Computed values

Q: What does HSE06 give for KAgMnCl6 (space group No. 149) (remark: another spin order may be lower)?
A: The magnetic moment is 3.00 μB/formula unit.